Calculated properties

Compound  Symmetry  System  Theory  Film's refractive index n at 193 nm  Film's extinction coefficient k at 193 nm
Ni4Nb2O9  Pbcn  gap: HSE06, wavelength: 193, period: 100, width: 30, height: 150  r2SCAN+U with the gap of HSE06, with independent particles  2.42  1.15
Ba3MgRe2O9  P-3m1  gap: own, wavelength: 193, period: 100, width: 30, height: 150  r2SCAN with the gap of VASP's r2SCAN, with independent particles  2.33  0.26